Simulation summary

NaYb(BH4)4 [C2/c] / DFT (r2SCAN) / convex hull distance ΔE_hull 36 meV per atom / cohesive energy of the solid 3.25 eV/atom / mass density 1.91 g/cc / ΔHf (incl. SOC) -0.289 eV/atom
KMgBO₃ [P2₁3] / DFT (r2SCAN) / convex hull distance ΔE_hull 1 meV per atom / cohesive energy of the solid 5.51 eV/atom / mass density 2.57 g/cc; vs experiment: density 2.543 g/cm³ (powder, X-ray density, X-ray diffraction)
HgCd₂Se₃ [Cc] / r2SCAN+rVV10 / convex hull distance ΔE_hull 12 meV per atom / cohesive energy of the solid 2.47 eV/atom / mass density 6.41 g/cc / ΔHf (incl. SOC) -0.559 eV/atom
Sr3CoNbO7 [Aea2] / r2SCAN+U / convex hull distance ΔE_hull 32 meV per atom / mass density 5.40 g/cc
C₅H₉N₉O₂S [P1̄] / r2SCAN+rVV10 / convex hull distance ΔE_hull 359 meV per atom / cohesive energy of the solid 4.31 eV/atom / mass density 1.73 g/cc
Fr₂NaBiBr₆ [Fm3̄m] / r2SCAN+rVV10 / convex hull distance ΔE_hull 1 meV per atom / mass density 5.23 g/cc / ΔHf (incl. SOC) -1.507 eV/atom
CsLiCoI4 [P21/m] / r2SCAN+U+rVV10 / convex hull distance ΔE_hull 23 meV per atom / mass density 4.39 g/cc / ΔHf (incl. SOC) -1.006 eV/atom
AuV2S4 [Imm2] / DFT (r2SCAN) / convex hull distance ΔE_hull 27 meV per atom / cohesive energy of the solid 4.41 eV/atom / mass density 5.23 g/cc / ΔHf (incl. SOC) -0.894 eV/atom
Na₅YMo₄O₁₆ [I4₁/a] / DFT (r2SCAN) / convex hull distance ΔE_hull 0.0 meV per atom / cohesive energy of the solid 5.40 eV/atom / mass density 3.82 g/cc
Cs₂AgTaSe₄ [Fddd] / r2SCAN+rVV10 / convex hull distance ΔE_hull 0.0 meV per atom / cohesive energy of the solid 4.11 eV/atom / mass density 5.23 g/cc / ΔHf (incl. SOC) -1.126 eV/atom
Rb₂SrPaS₄ [P2/m] / r2SCAN+rVV10 / convex hull distance ΔE_hull 0.0 meV per atom / cohesive energy of the solid 4.80 eV/atom / mass density 4.34 g/cc / ΔHf (incl. SOC) -1.949 eV/atom
Tl2MnSiS4 [C2/c] / r2SCAN+rVV10 / convex hull distance ΔE_hull 25 meV per atom / cohesive energy of the solid 3.93 eV/atom / mass density 5.14 g/cc / ΔHf (incl. SOC) -0.730 eV/atom